Simulation summary

Within GGA-PBEsol, SnSbTe (space group P-3m1, #164) is found to have a unit-cell volume (12 atoms) of 371.8 Å³. cubic zirconium mononitride was studied in GGA-PBE, where its unit-cell volume equals 98.11 Å³ and its number of formula units Z equals 4. CaNi5Ga7 (space group Imm2, #44) was studied in r²SCAN, where its unit-cell volume (Z = 2) equals 360.9 Å³. Within r²SCAN, In2AlP3 (space group I-4m2, #119) is found to have a unit-cell volume of 285.8 Å³, a number of atoms in the cell of 12 and a volume per atom of 23.82 Å³. Within GGA-PBE, cubic perovskite RbHgF3 is found to have a unit-cell volume of 98.60 Å³ and a number of atoms in the cell of 5. Y3NiZn3Ge2 (space group P-62m) was studied in r²SCAN, where its unit-cell volume (9 atoms) equals 170.1 Å³. TlAcCl4 (space group Pnma, #62) was studied in r2SCAN+rVV10, where its unit-cell volume (Z = 4) equals 677.8 Å³ and its volume per atom equals 28.24 Å³. Within r²SCAN, K2MgHfTe4 (space group I-42m, #121) is found to have a unit-cell volume (16 atoms) of 563.1 Å³. Within r²SCAN, RbSbF6 (space group R-3) is found to have a unit-cell volume (hexagonal axes, 24 atoms) of 386.6 Å³ and a volume per atom of 16.11 Å³. Within r²SCAN, Ag3Zn2 (space group Fdd2, #43) is found to have a unit-cell volume (40 atoms) of 640.0 Å³. Within GGA-PBEsol, Mg2Sn3O5 (space group Imm2) is found to have a unit-cell volume of 324.5 Å³, a number of atoms in the cell of 20 and a volume per atom of 16.22 Å³. Sn2C (space group P3m1, #156) was studied in LDA, where its unit-cell volume equals 234.3 Å³ and its number of atoms in the cell equals 12. Within HSE12s, Mn3Se4 (space group Fd-3m, #227) is found to have a unit-cell volume of 1318 Å³ and a number of formula units Z of 8. Within r²SCAN, alpha-titanium (space group P63/mmc, #194) is found to have a unit-cell volume of 34.60 Å³, a number of atoms in the cell of 2 and a volume per atom of 17.30 Å³. Within WC, simple cubic elemental tin is found to have a unit-cell volume of 27.95 Å³ and a number of atoms in the cell of 1. YAuP (space group P-6m2) was studied in HSE, where its unit-cell volume equals 59.62 Å³, its number of atoms in the cell equals 3 and its volume per atom equals 19.87 Å³. WTiZrSnS8 (space group P-1, #2) was studied in r2SCAN+D3(BJ), where its unit-cell volume (12 atoms) equals 258.0 Å³. LuCl3 (space group P63/m) was studied in rev-vdW-DF2, where its unit-cell volume equals 187.0 Å³, its number of formula units Z equals 2 and its volume per atom equals 23.38 Å³. Rb2AgRhCl6 (space group Fm-3m) was studied in r2SCAN+rVV10, where its unit-cell volume equals 989.6 Å³ and its number of formula units Z equals 4. InAlN2 (space group R3m, #160) was studied in GGA-PBEsol, where its unit-cell volume (hexagonal axes) equals 154.2 Å³ and its number of formula units Z equals 3. MgAt2 (space group P-3m1, #164) was studied in r2SCAN+D3(BJ), where its unit-cell volume equals 112.3 Å³ and its number of atoms in the cell equals 3. KFeVS3 (space group P21/m) was studied in r²SCAN, where its unit-cell volume equals 250.0 Å³, its number of formula units Z equals 2 and its volume per atom equals 20.83 Å³. Within GGA-PBEsol, ordered Zr0.75Hf0.25O2 (space group Amm2, #38) is found to have a unit-cell volume of 264.5 Å³ and a number of atoms in the cell of 24. stannite copper manganese tin sulfide (space group I-42m, #121) was studied in MACE-MPA-0 (machine-learned potential), where its unit-cell volume (Z = 2) equals 329.6 Å³. ordered Sb2Se0.75S2.25 (space group P-1, #2) was studied in r2SCAN+rVV10, where its unit-cell volume (40 atoms) equals 1015 Å³. Within r2SCAN+U, Li3V2F8 (space group P21/c, #14) is found to have a unit-cell volume of 277.9 Å³ and a number of atoms in the cell of 26. Within r²SCAN, LuIrO4 (space group Pnnm) is found to have a unit-cell volume of 311.5 Å³, a number of atoms in the cell of 24 and a volume per atom of 12.98 Å³. La2Yb7As6 (space group R-3, #148) was studied in GGA-PBE, where its unit-cell volume (hexagonal axes, Z = 3) equals 1206 Å³. Within r2SCAN+rVV10, Cs2AuNb2Cl5 (space group I4/mmm, #139) is found to have a unit-cell volume (Z = 2) of 529.4 Å³. K6PdI4 (space group R-3c, #167) was studied in r2SCAN+rVV10, where its unit-cell volume (hexagonal axes, 66 atoms) equals 2738 Å³. Within PET-OMat-S (machine-learned potential), CSi2 (space group Imma, #74) is found to have a unit-cell volume (12 atoms) of 150.3 Å³. PdPt6 (space group C2/m, #12) was studied in SevenNet-0 (machine-learned potential), where its unit-cell volume equals 219.7 Å³ and its number of atoms in the cell equals 14.